[r2SCAN+rVV10] rhombohedral Y₂C(0001)/monoclinic ZrO₂(110) (remark: this method failed a lab check: work of separation): work of separation = 1.70 J/m²
[r2SCAN+rVV10] cubic NiAl(110)/hexagonal Pr(0001): work of separation = 2.69 J/m², shortest distance across = 2.75 Å, contact potential = 1.56 eV
[r2SCAN+rVV10] Y(0001) on SrF2(111) (fluorite structure) (remark: this method failed a lab check: a work of adhesion's change between two substrates): work of separation = 0.68 J/m², work of adhesion (at most twice the metal's surface energy) = 0.68 J/m², contact angle = 116 degrees
[r2SCAN+rVV10] hexagonal Ru(0001)/pyrochlore Bi₂Ir₂O₇(111): work of separation = 3.19 J/m², shortest distance across = 2.05 Å, contact potential = 1.17 eV
[r2SCAN+rVV10] β-Mo₂N(001)/monoclinic Ga₂O₃(100) (remark: this method failed a lab check: work of separation): work of separation = 2.24 J/m²
[r2SCAN+rVV10] rock-salt NaI(100)/tetragonal Ca₄Sb₂O(001): work of separation = 0.668 J/m², shortest distance across = 3.14 Å, interface dipole = -0.113 eV
[r2SCAN+rVV10] cubic TiN(100)/monoclinic Bi₂Se₃O₁₀(111̄) (remark: this method failed a lab check: work of separation): work of separation = 1.18 J/m²
[r2SCAN+rVV10] anti-Ruddlesden-Popper Ca₄P₂O(001)/cubic BaS(100): work of separation = 1.25 J/m², shortest distance across = 2.79 Å, interface dipole = 0.426 eV
[r2SCAN+rVV10] Ru(0001) on Ta₂O₅(100) (remark: this method failed a lab check: a work of adhesion's change between two substrates): work of separation = 1.38 J/m², work of adhesion (at most twice the metal's surface energy) = 1.38 J/m², contact angle = 125 degrees
[r2SCAN+rVV10] Fe(110) on AlF₃(101̄0) (remark: this method failed a lab check: a work of adhesion's change between two substrates): work of separation = 0.85 J/m², work of adhesion (at most twice the metal's surface energy) = 0.85 J/m², contact angle = 135 degrees
[r2SCAN+rVV10] TaN(101̄1) (P6̄2m)/orthorhombic W₂C(101): work of separation = 3.54 J/m², shortest distance across = 2.05 Å, contact potential = -0.46 eV
[r2SCAN+rVV10] tetragonal Ga₂AsP(100) [zincblende (110)]/α-SrUO₄(112̄0): work of separation = 1.29 J/m², shortest distance across = 1.89 Å